Calculations on CrZn4 [I4/m] with r2SCAN yield a permittivity at 633 nm (ε1) of -7.2 and a permittivity at 633 nm (ε2) of 21.

With r2SCAN, we obtain for Ba2AuSi [Cmcm] a permittivity at 633 nm (ε1) of 0.67 and a permittivity at 633 nm (ε2) of 7.3.